First-principles data

- monoclinic PdPO4·H2O (C2/c, No. 15): HSE06 size of the largest magnetic moment inside any palladium atomic sphere 0.61 μ_B
- rhombohedral InAlS3 (R3c, No. 161), under biaxial strain of +2% in the (0001) plane: PBEsol static k value 19.5
- tetragonal SrAgAuSn2 (I-4m2, No. 119): r2SCAN occupation n_5p per Sn atom 3.3, Sn 5p-band center vs. EF (occupied states) -2.74 eV
- triclinic Ru2Co3Ni5Ag6 (P1, No. 1): PBEsol V/N 13.2 Å³ per atom